Computed values

Sr3V2MoGe3 (Pmma) / r2SCAN / volume of the conventional unit cell (Z = 8) 1700 Å³
In2MnHf2S6 (C2/m) / MACE-MPA-0 (machine-learned potential) / volume of the conventional unit cell (22 atoms) 539.2 Å³
CSi3 (P-6m2) / GFN1-xTB (tight binding) / volume of the conventional unit cell (8 atoms) 130.8 Å³
VNiSi (F-43m) / PET-OMat-S (machine-learned potential) / volume of the conventional unit cell (12 atoms) 163.6 Å³
BaNiRh2 (R3m) / r2SCAN / volume of the conventional unit cell (hexagonal axes, Z = 3) 267.2 Å³
Zr3Ni6Si2 (Im-3m) / r2SCAN / volume of the conventional unit cell 600.2 Å³ / number of atoms in the cell 44 / volume per atom 13.64 Å³
RbTl2ClBr2 (Cm) / HSE06 / volume of the conventional unit cell 917.5 Å³ / number of formula units Z 4
Mg4ScSe5 (I4/mmm) / PET-OMAD-S (machine-learned potential) / volume of the conventional unit cell (20 atoms) 405.0 Å³
wurtzite-stannite Ag2HgSnSe4 / PBEsol / volume of the conventional unit cell (16 atoms) 437.9 Å³
ZrTiCoPd (P4mm) / PBEsol (remark: doubtful: it relaxed to a cell whose proportions differ from the given one's by over 8%) / volume of the conventional unit cell (4 atoms) 60.65 Å³
ZrTaPt8 (Cmmm) / HSE06 / volume of the conventional unit cell 316.7 Å³ / number of atoms in the cell 20 / volume per atom 15.84 Å³
K2Ge2CS (P3m1) / PBE / volume of the conventional unit cell 129.4 Å³ / number of atoms in the cell 6
CaAg2Se2 (P-3m1) / MACE-MPA-0 (machine-learned potential) / volume of the conventional unit cell 118.4 Å³ / number of formula units Z 1
Ca2VO3 (Immm) / r2SCAN / volume of the conventional unit cell 153.6 Å³ / number of atoms in the cell 12
Cd2SnS3 (P-3m1) / PET-OMat-S (machine-learned potential) / volume of the conventional unit cell 133.4 Å³ / number of atoms in the cell 6
Mg4Cd3O7 (R-3m) / r2SCAN / volume of the conventional unit cell (hexagonal axes, 42 atoms) 458.0 Å³